Simulation summary

Within r2SCAN+rVV10, a-Si0.66Y0.27Mg0.07O1.09N0.47 (remark: a learned potential made the glass) is found to have a density of 3.487 g/cm³, a Young's modulus of 121.544 GPa, a mean coordination of the cations of 4.715, a mean bond length of 1.955 Å and a formation energy of -2.619 eV/atom. Within r2SCAN+rVV10, a-Bi2O3–Ga2O3–Ta2O5–PbO (49.1 mol% Bi2O3, 19.4 mol% Ga2O3, 16.7 mol% Ta2O5, 14.8 mol% PbO) (remark: a learned potential made the glass) is found to have a density of 7.887 g/cm³, a Young's modulus of 53.972 GPa, a mean coordination of the cations of 5.171, a mean bond length of 2.175 Å and a formation energy of -1.861 eV/atom. Within DFT-r2SCAN, cubic Laves phase ZrW2 is found to have a density of 13.72 g/cm³, an energy above competing phases of -135 meV/atom, a cohesive energy of 7.34 eV/atom and a states at Fermi level of 0.39 per eV per atom. In the lab, it shows a density of 14.31 g/cm³ (Cu2Mg type). Within DFT-r2SCAN, monoclinic Y4NiO7 in C2/m, monoclinic is found to have a density of 5.72 g/cm³, an energy above competing phases of 90 meV/atom and a cohesive energy of 6.74 eV/atom. hexagonal W3Be4C5 in P-6m2, hexagonal was studied in DFT-r2SCAN, where its density equals 10.60 g/cm³, its energy above competing phases equals 18 meV/atom, its cohesive energy equals 6.65 eV/atom and its states at Fermi level equals 0.07 per eV per atom. tetragonal CePd5Ag2 in I4/mmm, tetragonal was studied in r2SCAN+rVV10, where its density equals 11.15 g/cm³, its energy above competing phases equals -5 meV/atom, its cohesive energy equals 4.58 eV/atom and its states at Fermi level equals 0.30 per eV per atom. Within DFT-r2SCAN, orthorhombic Ca2CuCoN2 in Pmmm, orthorhombic is found to have a density of 4.25 g/cm³, an energy above competing phases of 6 meV/atom and a cohesive energy of 4.41 eV/atom. Within DFT-r2SCAN, monoclinic BaV2TeO8 in P2_1/c, monoclinic is found to have a density of 4.55 g/cm³, an energy above competing phases of 3 meV/atom and a cohesive energy of 5.43 eV/atom. Within DFT-r2SCAN, tetragonal TiRh5 in P4/mmm, tetragonal is found to have a density of 11.21 g/cm³, an energy above competing phases of 16 meV/atom, a cohesive energy of 5.76 eV/atom and a states at Fermi level of 0.89 per eV per atom. Within r2SCAN+rVV10, a-Ag25Ge9Te66 (at.%) (remark: a learned potential made the glass) is found to have a density of 6.54 g/cm³. Within r2SCAN+rVV10, rhombohedral Sc2Ag3Sb3 in R-3m, rhombohedral is found to have a density of 7.23 g/cm³, an energy above competing phases of 109 meV/atom, a cohesive energy of 3.75 eV/atom and a states at Fermi level of 0.13 per eV per atom. Within r2SCAN+rVV10, a-Ge30Te26Se16S28 (at.%) (remark: a learned potential made the glass) is found to have a density of 4.107 g/cm³, a Young's modulus of 17.938 GPa, a mean coordination of 2.610, a mean bond length of 2.415 Å and a formation energy of -0.146 eV/atom.